## Cs₂CoGaO₄ (C2)
r2SCAN+U results
unit cell volume: 572.2 Å³
number of atoms in the cell: 32
volume per atom: 17.88 Å³

## NbCr₂C₂ (R3̄m)
MACE-MPA-0 (machine-learned potential) results
unit cell volume (hexagonal axes): 157.3 Å³
number of formula units Z: 3

## Ba2PrRuO6 (I4/mmm)
DFT-PBEsol results
unit cell volume: 289.6 Å³
number of formula units Z: 2

## YbZnPb (P6₃mc)
DFT-PBEsol results
unit cell volume (Z = 2): 139.9 Å³

## La₂Co₄Sb₃As (Amm2)
DFT-HSE06 results
remark: doubtful: it relaxed to a cell whose proportions differ from the given one's by over 8%
unit cell volume (20 atoms): 428.6 Å³

## Cs₂TiI₆ double perovskite
DFT-PBE results
unit cell volume (Z = 4): 1657 Å³

## Mn₂Sn (I4/mmm)
PET-OMat-S (machine-learned potential) results
unit cell volume: 98.56 Å³
number of formula units Z: 2
volume per atom: 16.43 Å³

## Ni₂Au (Fd3̄m)
DFT-r2SCAN results
unit cell volume: 305.0 Å³
number of atoms in the cell: 24

## Hf2TaOs4In (P4/mmm)
DFT-r2SCAN results
unit cell volume (8 atoms): 133.2 Å³

## Sr₂CuO₂F (R3̄m)
DFT-PBEsol results
unit cell volume (hexagonal axes, 18 atoms): 323.8 Å³

## AgHg₂BTe₄ (I4̄)
DFT-r2SCAN results
unit cell volume: 474.5 Å³
number of formula units Z: 2

## CaCu (R3̄m)
vdW-DF2 results
unit cell volume (hexagonal axes, 12 atoms): 331.4 Å³